{"formula": "orthorhombic silver indium selenide", "xc": "HSE06 hybrid DFT", "cell volume V (16 atoms) [Å³]": 452.9}
{"formula": "VPd6Tl", "sg": "Fm-3m", "xc": "r2SCAN meta-GGA", "volume of the conventional unit cell (Z = 4) [Å³]": 500.8}
{"formula": "GaAlAsSb", "sg": "P3m1", "xc": "DFT (PBE)", "unit cell volume [Å³]": 106.7, "number of formula units Z": 1}
{"formula": "KYPd6Se8", "sg": "Pm-3", "xc": "r2SCAN meta-GGA", "unit cell volume [Å³]": 346.2, "number of formula units Z": 1}
{"formula": "Ca6AlN5", "sg": "P63/mcm", "xc": "r2SCAN meta-GGA", "conventional cell volume [Å³]": 414.2, "number of formula units Z": 2}
{"formula": "ordered Ge0.25Si0.75", "sg": "P3m1", "xc": "DFT (PBE)", "unit cell volume [Å³]": 85.03, "number of atoms in the cell": 4}
{"formula": "RaNp2F11", "sg": "Ibam", "xc": "r2SCAN+U", "unit cell volume [Å³]": 1151, "number of atoms in the cell": 56}
{"formula": "cubic lanthanum cobaltite", "sg": "Pm-3m", "xc": "DFT (PBE)", "unit cell volume [Å³]": 56.20, "number of formula units Z": 1}